Computed values

Formula & Space group & System & Method & Result & observed \\
\hline
CaB4O7 & P21/c & - & MS2 & ΔH_f -2.7 eV/atom & formation enthalpy -798.8 kcal/mol (single crystal, 298 K) \\
(111) SnPd₄Sb surface & Pnma & - & r2SCAN & surface energy σ 0.9 J/m^2 & - \\
PbFe₅ & P4/mmm & - & r2SCAN & aggregate shear-wave velocity V_S 1.776 km s⁻¹; elastic Debye temperature θ_D 245.0 K & - \\
ZrSc₂ & C2/c & - & r2SCAN & (ρλ)_max (worst transport axis) 34.5 ×10⁻¹⁶ Ω m² & - \\
Cu₂Co₈WTa & P4̄m2 & superlattice with 1/1 periodicity & PET-OMat-S (machine-learned potential) & ΔH_f 0.0 eV/atom & - \\
Bi₃Sr₈SbTe₂ & C2 & - & r2SCAN+rVV10 & shear modulus μ 22 GPa; Young's modulus of elasticity 54 GPa & - \\
K₂RbCs₃As₂ & P3m1 & - & r2SCAN+rVV10 & energy separation ΔE to the next valence band 0.07 eV & - \\
AuPtHf & I4mm & - & r2SCAN & reflectance at 450 nm 45 %; reflectance at 550 nm 38 %; reflectance at 633 nm 34 %; reflectance at 650 nm 35 % & - \\
NbSn3S8 & P-3m1 & - & rVV10 & ΔH_f -0.6 eV/atom & - \\
Al₄InNAs₄ & Imm2 & - & MACE-MPA-0 (machine-learned potential) & ΔH_f -0.4 eV/atom & - \\
aluminium orthovanadate & I4̄ & - & r2SCAN & closest V–O contact distance 1.70 Å; closest Al–O contact distance 1.75 Å & - \\
Mo₄WS₄Se₆ & Cm & two-dimensional structure, 2-layer stack & MACE-MPA-0+D3(BJ) (machine-learned potential) & cleavage energy E_cl 0.5 J/m^2 & - \\
PbAlBaH & P3m1 & - & r2SCAN+rVV10 & shear modulus μ 32.7 GPa; Young's modulus of elasticity 77.4 GPa; Poisson coefficient 0.18; ρ_calc 6.24 g/cm³; incompressibility K 39.1 GPa; universal elastic anisotropy (A_U) 1.0 & - \\
Ca₂BaSb₂ & P3̄m1 & - & HSE06 + SOC & intrinsic conductivity normalised by the relaxation time τ at 900 K 0.00042 ×10¹⁸ per Ω m s & - \\
Al₂Cu₃Pd₄ & P3̄m1 & - & r2SCAN & mean Pd Bader volume 18.2 Å^3; mean Cu Bader volume 11.8 Å^3; mean Al Bader volume 6.2 Å^3 & - \\
HfSi₂ on GaSb(001) & - & - & r2SCAN & specific interfacial energy 0.74 J/m^2 & - \\